Computed values

cubic SrCaPtAu (110) surface (#216), t_film = 5.1 Å
functional: HSE06
remark: doubtful
vacuum work function: 2.44 eV